formula  space group  method  result
K4P3  Cmcm  DFT (PBE)  unit cell volume 866.6 Å³; number of formula units Z 4
CuAl3As2S2  P-4m2  MACE-MPA-0 (machine-learned potential)  unit-cell volume (Z = 1) 168.8 Å³
MnAs  P63/mmc  DFT (PBEsol)  unit cell volume 59.13 Å³; number of formula units Z 2; volume per atom 14.78 Å³
HfVP2  Imm2  DFT (PBEsol)  volume of the unit cell 123.0 Å³; number of atoms in the cell 8